HSE06 gives a C substitutional on O in amorphous O63.64Zr18.18Al18.18 (avg. over sites) (remark: this method missed its lab check; a learned potential made the glass) an ε_vert(+2→+1) − E_VBM of 4.18 eV, a vertical (Franck–Condon) +2 → +1 transition level below the CBM of 1.08 eV, an ε_vert(+1→+2) − E_VBM of 1.39 eV, a vertical (Franck–Condon) +1 → +2 transition level below the CBM of 3.88 eV, an ε_vert(+1→0) − E_VBM of 4.48 eV and a vertical (Franck–Condon) +1 → 0 transition level below the CBM of 0.79 eV.
HSE06 gives a vanadium substitutional on Si in amorphous O55.56Na22.22Si22.22 (avg. over sites) (remark: this method missed its lab check; a learned potential made the glass; HSE06 spreads holes too much in silica) an ε_vert(-2→-1) − E_VBM of 3.10 eV and a vertical (Franck–Condon) -2 → -1 transition level below the CBM of 2.11 eV.
HSE06 predicts that an Au substitutional on Ti in amorphous O66.67Ti33.33 (avg. over sites) (remark: this method missed its lab check; a learned potential made the glass) has an ε_vert(0→-1) − E_VBM of 2.48 eV, a vertical (Franck–Condon) 0 → -1 transition level below the CBM of 1.76 eV, an ε_vert(-1→0) − E_VBM of 0.12 eV, a vertical (Franck–Condon) -1 → 0 transition level below the CBM of 4.11 eV, an ε_vert(-1→-2) − E_VBM of 4.05 eV and a vertical (Franck–Condon) -1 → -2 transition level below the CBM of 0.19 eV.
HSE06 predicts that a Ge substitutional on Al in amorphous Al50N50 (avg. over sites) (remark: this method missed its lab check in oxides; a learned potential made the glass; only 2 of 6 sites gave a value) has an ε_vert(+1→0) − E_VBM of 3.45 eV and a vertical (Franck–Condon) +1 → 0 transition level below the CBM of 0.09 eV.
HSE06 gives a F substitutional on O in amorphous O75W25 (avg. over sites) (remark: this method missed its lab check; a learned potential made the glass) an ε_vert(0→+1) − E_VBM of 2.45 eV and a vertical (Franck–Condon) 0 → +1 transition level below the CBM of 1.34 eV.
HSE06 gives interstitial Cu in amorphous SrTiO3 (mean over sites) (remark: this method missed its lab check; a learned potential made the glass; only 1 of 6 sites gave a value) an ε_vert(0→-1) − E_VBM of 4.81 eV and a vertical (Franck–Condon) 0 → -1 transition level below the CBM of -0.02 eV.
HSE06 gives Cu_i in amorphous In–Ga–Zn–O (14.3 at.% In, 14.3 at.% Ga, 14.3 at.% Zn and 57.1 at.% O) (mean over sites) (remark: this method missed its lab check; a learned potential made the glass) an ε_vert(+3→+2) − E_VBM of 1.52 eV, a vertical (Franck–Condon) +3 → +2 transition level below the CBM of 1.17 eV, an ε_vert(+1→+2) − E_VBM of 0.49 eV and a vertical (Franck–Condon) +1 → +2 transition level below the CBM of 2.20 eV.
HSE06 predicts that a Cu interstitial in amorphous O57.14Al28.57Mg14.29 (avg. over sites) (remark: this method missed its lab check; a learned potential made the glass; often inside a band) has an ε_vert(0→-1) − E_VBM of 5.44 eV and a vertical (Franck–Condon) 0 → -1 transition level below the CBM of -0.26 eV.
HSE06 gives Co on Hf's site in amorphous HfAl2O5 (mean over sites) (remark: this method missed its lab check; a learned potential made the glass; only 2 of 6 sites gave a value) an ε_vert(+1→0) − E_VBM of 2.55 eV and a vertical (Franck–Condon) +1 → 0 transition level below the CBM of 3.08 eV.
HSE06 predicts that Nb on Ta's site in amorphous Ta2O5 (mean over sites) (remark: this method missed its lab check; a learned potential made the glass; often inside a band) has an ε_vert(0→-1) − E_VBM of 4.97 eV and a vertical (Franck–Condon) 0 → -1 transition level below the CBM of -0.08 eV.
HSE06 predicts that a Pb substitutional on Hf in amorphous O66.67Hf16.67Si16.67 (avg. over sites) (remark: this method missed its lab check; a learned potential made the glass) has an ε_vert(0→-1) − E_VBM of 4.46 eV, a vertical (Franck–Condon) 0 → -1 transition level below the CBM of 1.48 eV, an ε_vert(-1→0) − E_VBM of 0.63 eV, a vertical (Franck–Condon) -1 → 0 transition level below the CBM of 5.31 eV, an ε_vert(-1→-2) − E_VBM of 3.38 eV and a vertical (Franck–Condon) -1 → -2 transition level below the CBM of 2.56 eV.
HSE06 gives a Zr substitutional on Si in amorphous O45.45Si36.36N18.18 (avg. over sites) (remark: this method missed its lab check in oxides; a learned potential made the glass; HSE06 spreads holes too much in silica; only 1 of 6 sites gave a value) an ε_vert(+1→0) − E_VBM of 1.49 eV and a vertical (Franck–Condon) +1 → 0 transition level below the CBM of 4.46 eV.
HSE06 gives a Fe substitutional on La in amorphous O60La40 (avg. over sites) (remark: this method missed its lab check; a learned potential made the glass) an ε_vert(+1→0) − E_VBM of 2.55 eV, a vertical (Franck–Condon) +1 → 0 transition level below the CBM of 2.22 eV, an ε_vert(0→-1) − E_VBM of 4.32 eV, a vertical (Franck–Condon) 0 → -1 transition level below the CBM of 0.46 eV, an ε_vert(-1→0) − E_VBM of 1.27 eV and a vertical (Franck–Condon) -1 → 0 transition level below the CBM of 3.51 eV.
HSE06 predicts that a Fe substitutional on Si in amorphous Si40N40O20 (avg. over sites) (remark: this method missed its lab check in oxides; a learned potential made the glass; only 2 of 6 sites gave a value) has an ε_vert(+1→0) − E_VBM of 0.80 eV and a vertical (Franck–Condon) +1 → 0 transition level below the CBM of 4.09 eV.
HSE06 predicts that a Li substitutional on Al in amorphous O60Al40 (avg. over sites) (remark: this method missed its lab check; a learned potential made the glass) has an ε_vert(-1→-2) − E_VBM of 3.68 eV and a vertical (Franck–Condon) -1 → -2 transition level below the CBM of 1.78 eV.
HSE06 predicts that a Cu substitutional on Sn in amorphous O66.67Sn33.33 (avg. over sites) (remark: this method missed its lab check; a learned potential made the glass; often inside a band) has an ε_vert(-1→-2) − E_VBM of 2.85 eV and a vertical (Franck–Condon) -1 → -2 transition level below the CBM of -0.52 eV.
HSE06 predicts that a Cl interstitial in amorphous O60Y40 (avg. over sites) (remark: this method missed its lab check; a learned potential made the glass; only 1 of 6 sites gave a value) has an ε_vert(+1→0) − E_VBM of 4.82 eV and a vertical (Franck–Condon) +1 → 0 transition level below the CBM of 0.33 eV.
HSE06 gives a Li interstitial in amorphous N57.14Si42.86 (avg. over sites) (remark: this method missed its lab check in oxides; a learned potential made the glass; only 1 of 6 sites gave a value) an ε_vert(0→+1) − E_VBM of 1.46 eV and a vertical (Franck–Condon) 0 → +1 transition level below the CBM of 2.98 eV.
HSE06 gives an Ag interstitial in amorphous O60Ga40 (avg. over sites) (remark: this method missed its lab check; a learned potential made the glass) an ε_vert(+2→+1) − E_VBM of 2.33 eV and a vertical (Franck–Condon) +2 → +1 transition level below the CBM of 1.42 eV.